DFT results

ordered In₀.₈Ga₀.₂P₀.₄As₀.₆ (Cm) by LDA (remark: doubtful: it includes the strain energy of another functional's geometry) → formation energy from the elements -0.23 eV/atom
(101̄4)-oriented ilmenite nickel titanium oxide surface, on: cation by r2SCAN → CO adsorption energy at a metal or metalloid cation site -0.82 eV
IrMn₃Hf₂ (R3̄m), (112̄0) plane strained biaxially by -1% by r2SCAN (remark: not the ground state) → magnetic moment per atom 1.27 Bohr magnetons per atom
W₂SrO₆ (Pbcn) by r²SCAN+U → ρ 7.75 g/cm3, formation energy with respect to competing phases 64 meV per atom
Ga₅Rh₄Nb (P4/mmm) by r2SCAN → R(450 nm) 46 %, R(550 nm) 49 %, R(633 nm) 52 %, R(650 nm) 53 %
Ga₃Zn₃Ag₂ (R32) by HSE06 → electronic density of states near the Fermi level (within about 0.2 eV) 0.129 states/eV per atom
ordered ZnI₂.₅Cl₀.₅ (C2) by r²SCANh, of the electrons alone, at long wavelengths → optical anisotropy Δn 0.613, refractive index n 2.009
MnNb₃S₆ (P6₃22), copper-on-manganese substitution (Cu_Mn), site fraction 1/4 by HSE06 → net spin magnetization integrated over the cell 13.56 Bohr magnetons, maximum spin magnetic moment on a single atom 4.410 Bohr magnetons
Al2Se2S (Imm2) by r²SCAN+rVV10 → electron effective mass me* along the a direction 0.24 m_e, me* along b 0.47 m_e, electron m* (∥ c) 0.69 m_e
AuSr₂ (I4/mcm), zinc-on-gold substitution (Zn_Au), site fraction 1/8 by HSE06 → electronic density of states near the Fermi level (within about 0.4 eV) 0.655 states/eV per atom
ordered GaTe₀.₅Se₀.₅ (R3m) by rev-vdW-DF2 → K0 27 GPa
half-Heusler CoVSb by r2SCAN → mean atomic volume 16.4 A^3/atom
Tl2Pb (P-3m1), spin-orbit: if heavy by Eliashberg theory (on r²SCAN's linear response, with PBEsol's spin-orbit correction) → ξ0 (clean limit, r2SCAN + any SOC correction) 146 nm, superconducting gap variation across the Fermi surface (r2SCAN, SOC-corrected where applicable) 44 %, λ⟨ω²⟩ (r2SCAN, with any SOC correction) 27 meV²
zirconium trisulfide (Cmcm) by r²SCAN+rVV10 → first-neighbor distance r(S–S) 2.07 Å, dNN(Zr–S) 2.61 Å
BiLa₂Te (R3̄m) by r²SCAN+rVV10 → mean atomic volume 35.1 A^3/atom
BiTi (P4/nmm), atomically thin sheet, 3-layer by r²SCAN+D3(BJ) → cleavage energy Ecl 0.57 J/m2
La₂Li₂O₂TeSe (P4mm) by HSE06 → calculated energy gap 3.04 eV
vacancy-ordered double perovskite rubidium hexabromopalladate (Fm3̄m) by r²SCAN+rVV10 and r²SCAN → electron Fröhlich parameter αe 1.57, electron polaron binding energy Ep 18 meV, effective mass of the electron polaron 0.56 m_e, αh 2.92, polaronic binding energy of a hole 34 meV, hole polaron effective mass 2.6 m_e
AuCuV₂ (P4mm) by r2SCAN → V 3d electron count per atom (filled states) 3.9, occupied V 3d band centre relative to EF -1.41 eV, Cu 3d electron count per atom (filled states) 9.7, occupied Cu 3d band centre relative to EF -3.10 eV, Au 5d electron count per atom (filled states) 9.6, occupied Au 5d band centre relative to EF -5.22 eV
Sr2BiCrO6 (C2/m) by r²SCAN+U → stiffness coefficient c46 0.9 GPa
hexagonal InFeO₃ by DFT (HSE06) → bandgap of the HSE06 calculation used as input to G0W0 3.06 eV
MoTeSe on WSSe by r²SCAN+rVV10 with HSE06 band edges (remark: this method failed a lab check: barrier for holes) → Ev(WSSe) - Ev(MoTeSe) 0.516 eV
magnesia, complex of a gallium-on-magnesium substitution and a fluorine-on-oxygen substitution (Ga_Mg–F_O) by PBE0 → pair binding energy (F_O• + Ga_Mg• ⇌ (F_O-Ga_Mg)••, > 0 is attractive) -0.58 eV, pair binding energy (F_O• + Ga_Mg′ ⇌ (F_O-Ga_Mg)×, > 0 is attractive) 1.41 eV
CsNaV2Si4O12 (C2/m), temperature: 300 by Boltzmann equation in r²SCAN+U (remark: without scattering by spins) → r2SCAN+U BTE lattice thermal conductivity κ_lat at 300 K, averaged over x, y and z 11.66 W/(m·K), r2SCAN+U phonon thermal conductivity at 300 K in the direction of poorest heat conduction 1.50 W/(m·K), κL,max/κL,min (r2SCAN+U, 300 K) 11.6